## Cs3Sr2H7 in #139
DFT (PBE) results
net moment: 0.00 μB/formula unit

## PdAu3H in #156
r2SCAN meta-GGA results
magnetic moment: 0.00 μB per formula unit

## Sr3CuMnO6 in #15
r2SCAN+U results
total spin moment: 0.00 μB per formula unit

## V2Se3 in #2
HSE06 hybrid DFT results
remark: not the ground state
net moment: 4.0 μB/formula unit